{"compound": "ScTaPt2Sn2", "space_group": "I-42d", "method": "r2SCAN", "conventional cell volume (24 atoms) [Å³]": 497.5}
{"compound": "wurtzite-derived Zn2PN3", "method": "vdW-DF3-opt1", "volume of the conventional unit cell [Å³]": 251.5, "number of formula units Z": 4}
{"compound": "Ga3Al2As5", "space_group": "C2", "method": "HSEsol", "unit cell volume [Å³]": 447.8, "number of atoms in the cell": 20, "volume per atom [Å³]": 22.39}
{"compound": "In2Sc6CN", "space_group": "P4/mmm, #123", "method": "SevenNet-0 (machine-learned potential)", "volume of the unit cell [Å³]": 184.5, "number of formula units Z": 1}
{"compound": "HfSSe", "space_group": "P2, #3", "method": "rev-vdW-DF2", "remark": "doubtful: it relaxed to a cell whose proportions differ from the given one's by over 8%", "cell volume V (3 atoms) [Å³]": 86.87}
{"compound": "MgCs2Ge3Se8", "space_group": "P212121, #19", "method": "HSEsol", "cell volume V [Å³]": 1762, "number of formula units Z": 4}
{"compound": "EuRhAs", "space_group": "I41md", "method": "r2SCAN", "cell volume V (12 atoms) [Å³]": 258.4}
{"compound": "CdSrK2Sb2", "space_group": "Pmc21, #26", "method": "r2SCAN+rVV10", "volume of the unit cell [Å³]": 397.6, "number of atoms in the cell": 12, "volume per atom [Å³]": 33.13}
{"compound": "C4Nb7Mo", "space_group": "P3m1, #156", "method": "r2SCAN", "volume of the unit cell [Å³]": 166.7, "number of atoms in the cell": 12}
{"compound": "WMoO6", "space_group": "P21", "method": "SevenNet-l3i5 (machine-learned potential)", "unit-cell volume [Å³]": 231.9, "number of atoms in the cell": 16}
{"compound": "WPtVMoSe8", "space_group": "P2, #3", "method": "r2SCAN+rVV10", "unit-cell volume (12 atoms) [Å³]": 256.4, "volume per atom [Å³]": 21.37}
{"compound": "MnNi8S8", "space_group": "Fm-3m, #225", "method": "r2SCAN", "unit-cell volume (Z = 4) [Å³]": 1029}
{"compound": "ReTaS2Se2", "space_group": "P-6m2, #187", "method": "PBE+D3(BJ)", "volume of the conventional unit cell (Z = 1) [Å³]": 115.8, "volume per atom [Å³]": 19.30}
{"compound": "K2YO6I", "space_group": "Fm-3m", "method": "r2SCAN+D3(BJ)-ATM", "cell volume (40 atoms) [Å³]": 552.8}
{"compound": "Sn2Ca3GeTe6", "space_group": "P1, #1", "method": "PBEsol", "conventional cell volume (12 atoms) [Å³]": 367.4, "volume per atom [Å³]": 30.61}
{"compound": "Mn2SiTe4", "space_group": "I-4, #82", "method": "r2SCAN+rVV10", "unit cell volume (Z = 2) [Å³]": 427.7}
{"compound": "CrZrN2", "space_group": "P4/mmm, #123", "method": "PBE", "unit cell volume [Å³]": 43.58, "number of atoms in the cell": 4}
{"compound": "Mn3NiSn8", "space_group": "P422", "method": "PBEsol", "remark": "not the ground state", "unit cell volume (Z = 1) [Å³]": 223.5, "volume per atom [Å³]": 18.63}
{"compound": "Rb2O4Cl", "space_group": "P42/mnm, #136", "method": "r2SCAN+rVV10", "cell volume (Z = 2) [Å³]": 317.7}
{"compound": "MgYPd", "space_group": "P-62m", "method": "PET-MAD-S 1.6 (machine-learned potential)", "volume of the conventional unit cell (9 atoms) [Å³]": 196.1}
{"compound": "AlCuSiTe4", "space_group": "I-4, #82", "method": "HSE06", "volume of the conventional unit cell [Å³]": 417.0, "number of atoms in the cell": 14}
{"compound": "BaSr3Cl8", "space_group": "Pm-3m", "method": "LDA", "unit cell volume [Å³]": 329.0, "number of formula units Z": 1}
{"compound": "SnPb7S8", "space_group": "Fm-3m, #225", "method": "r2SCAN0", "volume of the conventional unit cell [Å³]": 1677, "number of atoms in the cell": 64, "volume per atom [Å³]": 26.21}
{"compound": "PbSrBa", "space_group": "F-43m, #216", "method": "PET-OMAD-S (machine-learned potential)", "volume of the conventional unit cell [Å³]": 550.6, "number of atoms in the cell": 12}